With PET-OMAD-S (machine-learned potential), we obtain for LaGaSe3 (space group R3c, no. 161) (remark: doubtful: it relaxed to a cell whose proportions differ from the given one's by over 8%) a conventional cell volume (hexagonal axes) of 838.7 Å³ and a number of formula units Z of 6.
Calculations on forsterite (dimagnesium silicate) (space group Pnma, no. 62) with r2SCAN yield a unit-cell volume of 289.5 Å³ and a number of atoms in the cell of 28.
With r²SCAN+rVV10, we obtain for TaMoCo6 (space group P4/mmm, no. 123) a unit cell volume of 90.97 Å³, a number of atoms in the cell of 8 and a volume per atom of 11.37 Å³.
Calculations on Li5Mn3F12 (space group P1, no. 1) with r²SCAN+U yield a unit cell volume of 211.4 Å³, a number of atoms in the cell of 20 and a volume per atom of 10.57 Å³.
With PBEsol, we obtain for NaPbAs (space group P42/mmc, no. 131) a volume of the conventional unit cell of 180.6 Å³ and a number of atoms in the cell of 6.
With r2SCAN, we obtain for Ge2CSi5 (space group I-4, no. 82) a unit-cell volume (Z = 2) of 281.9 Å³.
Calculations on Cd2Hg3S3Se2 (space group Imm2, no. 44) with HSE06 yield a volume of the conventional unit cell of 542.7 Å³ and a number of formula units Z of 2.
With PET-OMat-S (machine-learned potential), we obtain for PtCu3 (space group I4/mmm, no. 139) a cell volume V of 205.6 Å³, a number of atoms in the cell of 16 and a volume per atom of 12.85 Å³.
With LDA, we obtain for Au2Ag2SnSb (space group R3m, no. 160) a conventional cell volume (hexagonal axes, 18 atoms) of 392.8 Å³.
Calculations on Na2ZrS3 (space group C2/m, no. 12) with rev-vdW-DF2 yield a conventional cell volume of 499.7 Å³ and a number of atoms in the cell of 24.
Calculations on aluminium nitride (AlN) (space group P63/mmc, no. 194) with rev-vdW-DF2 yield a unit cell volume (4 atoms) of 61.95 Å³.
With PBEsol, we obtain for V5Ni (space group Cmmm, no. 65) a conventional cell volume (12 atoms) of 149.2 Å³.
With PET-OMat-S (machine-learned potential), we obtain for full-Heusler Co2MnGa a unit cell volume of 184.3 Å³ and a number of formula units Z of 4.
Calculations on CuNbTe2 (space group P21/m, no. 11) with r²SCAN+rVV10 yield a unit cell volume (Z = 2) of 178.2 Å³.
Calculations on BaSr3Cl8 (space group Pm-3m, no. 221) with LDA yield a volume of the conventional unit cell of 329.0 Å³ and a number of formula units Z of 1.
Calculations on U2Hf6N7 (space group Fm-3m, no. 225) with r2SCAN yield a volume of the unit cell (60 atoms) of 784.8 Å³.
With r²SCAN+rVV10, we obtain for CoTeCl (space group C2/m, no. 12) a unit-cell volume (12 atoms) of 257.3 Å³.
With r²SCAN+D3(BJ)-ATM, we obtain for SrSbN (space group P21/m, no. 11) a volume of the unit cell (Z = 2) of 142.4 Å³.
Calculations on 6H-carborundum with PBEsol yield a volume of the conventional unit cell of 124.0 Å³ and a number of formula units Z of 6.
Calculations on Cu3AsS4 (space group P-43m, no. 215) with HSE06 yield a cell volume V of 147.4 Å³ and a number of atoms in the cell of 8.
Calculations on manganese(II) chromite (MnCr2O4) (space group F-43m, no. 216) with PET-OMat-S (machine-learned potential) yield a volume of the conventional unit cell (56 atoms) of 637.6 Å³.
With r2SCAN, we obtain for Ag2PtZrO5 (space group C2/m, no. 12) a unit cell volume of 473.4 Å³, a number of formula units Z of 4 and a volume per atom of 13.15 Å³.
Calculations on fluorite-type strontium dibromide with PBEsol yield a conventional cell volume of 390.9 Å³, a number of atoms in the cell of 12 and a volume per atom of 32.58 Å³.
With SevenNet-0 (machine-learned potential), we obtain for beta-MoB2 (space group R-3m) a volume of the unit cell (hexagonal axes) of 166.5 Å³, a number of atoms in the cell of 18 and a volume per atom of 9.248 Å³.